Computed values

Calculations on BaPbLa2Ga2O8 (P21) with r2SCAN yield a volume of the unit cell of 430.9 Å³ and a number of formula units Z of 2.